S2Se2TaTl3 (Fmm2); r2SCAN + SOC; valence-band spin splitting: 13 meV; valence-band linear Rashba/Dresselhaus spin-splitting coefficient: 0.39 eV Å; spin splitting ΔCB: 45 meV; k-linear conduction-band spin-splitting coefficient: 0.46 eV Å
Ba2GaLiS4 (P21/m); r2SCAN + SOC; valence-band spin splitting: 0.00 meV; valence-band linear Rashba/Dresselhaus spin-splitting coefficient: 0.00 eV Å; spin splitting ΔCB: 0.00 meV; k-linear conduction-band spin-splitting coefficient: 0.00 eV Å
BaF4Ge (P4/nmm); r2SCAN + SOC; valence-band spin splitting: 0.00 meV; valence-band linear Rashba/Dresselhaus spin-splitting coefficient: 0.00 eV Å; spin splitting ΔCB: 0.00 meV; k-linear conduction-band spin-splitting coefficient: 0.00 eV Å
AgLaS3Sr (P21/m); r2SCAN + SOC; valence-band spin splitting: 0.00 meV; valence-band linear Rashba/Dresselhaus spin-splitting coefficient: 0.00 eV Å; spin splitting ΔCB: 0.00 meV; k-linear conduction-band spin-splitting coefficient: 0.00 eV Å
CuK4NaO2Se (P4/mmm); r2SCAN + SOC; valence-band spin splitting: 0.00 meV; valence-band linear Rashba/Dresselhaus spin-splitting coefficient: 0.00 eV Å; spin splitting ΔCB: 0.00 meV; k-linear conduction-band spin-splitting coefficient: 0.00 eV Å
Ba3LaRhO6 (R-3c); r2SCAN + SOC; valence-band spin splitting: 0.00 meV; valence-band linear Rashba/Dresselhaus spin-splitting coefficient: 0.00 eV Å; spin splitting ΔCB: 0.00 meV; k-linear conduction-band spin-splitting coefficient: 0.00 eV Å
BiF3N (C2/c); r2SCAN + SOC; valence-band spin splitting: 0.00 meV; valence-band linear Rashba/Dresselhaus spin-splitting coefficient: 0.00 eV Å; spin splitting ΔCB: 0.00 meV; k-linear conduction-band spin-splitting coefficient: 0.00 eV Å
C9H16N2O7S (P21); r2SCAN + SOC; valence-band spin splitting: 0.00 meV; spin splitting ΔCB: 0.00 meV